Ba2SrMg (P4/mmm, no. 123), on the lattice of Ba2SrZn by rMS-RPBEl (remark: doubtful) -> mean Fermi velocity ⟨v_F⟩ 2.441 10⁵ m/s
B11 TiAg by PBEsol (remark: doubtful) -> mean Fermi velocity ⟨v_F⟩ 3.735 10⁵ m/s